orthorhombic CuZnSeBr (space group Pmmn) was studied in r²SCAN+D4, where its net moment equals 0.00 μB per atom. Within r²SCAN+U, monoclinic CuCoO(PO4) (space group C2/c) is found to have a net moment of 0.00 μB per atom. orthorhombic BiInS3 (space group Pnma) was studied in HSE06+D3, where its net moment equals 0.00 μB per atom. Within HSEsol, tetragonal InSn2Br5 (space group I4/mcm) is found to have a net moment of 0.00 μB per atom. hexagonal CsAlSiO4 (space group P63) was studied in r2SCAN, where its net moment equals 0.00 μB per atom. rhombohedral Ag7(PO4)Te2 (space group R3) was studied in HSE06, where its net moment equals 0.00 μB per atom. tetragonal PbSe (space group P4/nmm) was studied in r2SCAN, where its net moment equals 0.00 μB per atom. monoclinic Ba8Ge8H3 (space group Pm) was studied in r²SCAN+rVV10, where its net moment equals 0.00 μB per atom.